Calculated properties

r²SCAN run on Sc2SnGe (P63/mmc) finished: volume of the conventional unit cell (8 atoms) = 191.5 Å³, volume per atom = 23.94 Å³